In2La4O [I4/mmm] by r2SCAN -> states at the Fermi level 0.40 per eV per atom
OsMnEuP2 [I-4m2] by r2SCAN -> states at the Fermi level 0.53 per eV per atom
Zr2IrAu [Amm2] by r2SCAN -> states at the Fermi level 0.58 per eV per atom
AlScY [P-62m] by r2SCAN -> states at the Fermi level 0.75 per eV per atom
Bi5Y4La [Immm] by r2SCAN+rVV10 -> states at the Fermi level 0.11 per eV per atom
WMn2Se4 [P1] by r2SCAN -> states at the Fermi level 0.25 per eV per atom
NiTlS [P2_1/c] by r2SCAN+rVV10 -> states at the Fermi level 0.051 per eV per atom
Ti3FeAl3Ge2 [P-62m] by r2SCAN -> states at the Fermi level 0.47 per eV per atom
InVHfC [P6_3mc] by r2SCAN -> states at the Fermi level 0.42 per eV per atom
Ag3K4Cl10 [I4/mmm] by r2SCAN+rVV10 -> states at the Fermi level 0.25 per eV per atom
Ag4ZnGa [Pmm2] by r2SCAN -> states at the Fermi level 0.21 per eV per atom
TiCo2Ge [P6_3/mmc] by r2SCAN -> states at the Fermi level 0.37 per eV per atom
Zn3Au9Mg2 [C222] by r2SCAN -> states at the Fermi level 0.27 per eV per atom
RhZr2B6 [Pbam] by r2SCAN -> states at the Fermi level 0.21 per eV per atom
Ru2RhPt6 [C2/m] by r2SCAN -> states at the Fermi level 1.33 per eV per atom
CuMg3Ba [Pm-3m] by r2SCAN -> states at the Fermi level 0.33 per eV per atom
ScZrCS [P-6m2] by r2SCAN -> states at the Fermi level 0.47 per eV per atom
In3CuAs2Se2 [P-4m2] by r2SCAN+rVV10 -> states at the Fermi level 0.004 per eV per atom
ZnAu6Cu2 [C2/m] by r2SCAN -> states at the Fermi level 0.24 per eV per atom
ZnAuZr4C2 [P-6m2] by r2SCAN -> states at the Fermi level 0.61 per eV per atom
AuCa4N2 [Cmcm] by r2SCAN -> states at the Fermi level 0.25 per eV per atom